## half-Heusler ScAuSn (F-43m, no. 216)
DFT (r2SCAN) results
volume of the unit cell (12 atoms): 270.0 Å³
volume per atom: 22.50 Å³

## CaGeCS (Pmm2, no. 25)
rev-vdW-DF2 results
volume of the unit cell (4 atoms): 79.04 Å³

## tungsten diselenide (R-3m, no. 166)
rev-vdW-DF2 results
volume of the unit cell (hexagonal axes, Z = 6): 363.5 Å³
volume per atom: 20.19 Å³

## ScCu2InO4 (P2/m, no. 10)
MACE-MPA-0 (machine-learned potential) results
volume of the unit cell: 110.2 Å³
number of atoms in the cell: 8

## C26H24CuF2N4O8 (P-1, no. 2)
r2SCAN+rVV10 results
volume of the unit cell (Z = 1): 626.0 Å³

## CaIrPd (Imma, no. 74)
hybrid DFT (HSE06) results
volume of the unit cell: 219.2 Å³
number of formula units Z: 4
volume per atom: 18.27 Å³

## PbFCl-type praseodymium oxychloride (P4/nmm, no. 129)
PET-OMat-S (machine-learned potential) results
volume of the unit cell (6 atoms): 115.8 Å³

## ZrSeTe (P3m1, no. 156)
PBE+D3(BJ) results
volume of the unit cell (Z = 1): 79.38 Å³

## MnNi3Ge2O8 (Pmc21)
PBE+U results
volume of the unit cell (28 atoms): 320.0 Å³

## Tl4CdHgSi2Te8 (P-42m, no. 111)
DFT (PBEsol) results
volume of the unit cell: 484.8 Å³
number of formula units Z: 1

## RhAuBi4 (P2_1/c, no. 14)
r2SCAN+rVV10 results
volume of the unit cell: 310.8 Å³
number of atoms in the cell: 12
volume per atom: 25.90 Å³

## MoMn (R-3m, no. 166)
DFT (PBE) results
remark: not the ground state
volume of the unit cell (hexagonal axes, 6 atoms): 84.27 Å³
volume per atom: 14.05 Å³

## RbCuInF6 (P-31c)
DFT (PBEsol) results
volume of the unit cell: 316.1 Å³
number of formula units Z: 2

## manganese distannide (I4/mcm, no. 140)
MACE-MPA-0 (machine-learned potential) results
volume of the unit cell: 242.6 Å³
number of atoms in the cell: 12

## Ca2PbCoCl8 (P2/m, no. 10)
r2SCAN+U+rVV10 results
volume of the unit cell (Z = 1): 315.6 Å³
volume per atom: 26.30 Å³

## Na2HF (P4/mmm, no. 123)
DFT-LDA results
volume of the unit cell: 48.47 Å³
number of atoms in the cell: 4